First-principles data

At the r²SCAN+U level, Ba4Cu6F19 in I23 shows a NN Cu–F separation of 1.92 Å and a NN Ba–F separation of 2.69 Å.

According to r2SCAN meta-GGA, LiTlF₄ in I4₁/a, no. 88 has a NN Li–F separation of 1.88 Å and a NN Tl–F separation of 2.24 Å.

At the r2SCAN meta-GGA level, MgHf4N5 in I4/m shows a NN Hf–N separation of 2.23 Å and a NN Mg–N separation of 2.23 Å.

According to r²SCAN+U+rVV10, GaVBr₄ in C2/m, no. 12 has a NN Ga–Br separation of 2.55 Å and a NN V–Br separation of 2.62 Å.

At the r2SCAN meta-GGA level, elpasolite Na₂LiAlH₆ shows a NN Al–H separation of 1.74 Å, a NN Li–H separation of 1.91 Å and a NN Na–H separation of 2.58 Å.

According to r2SCAN meta-GGA, Ti₆ON₅ in C2/m, no. 12 has a NN Ti–N separation of 2.01 Å and a NN Ti–O separation of 2.21 Å.

According to r²SCAN+U, Li₂NiMn₂TiO₈ in C2/m, no. 12 has a NN Mn–O separation of 1.90 Å, a NN Li–O separation of 1.91 Å, a NN Ti–O separation of 1.94 Å and a NN Ni–O separation of 2.05 Å.

According to r2SCAN meta-GGA, PaMnH₆ in R3̄m, no. 166 has a NN Mn–H separation of 1.58 Å and a NN Pa–H separation of 2.33 Å.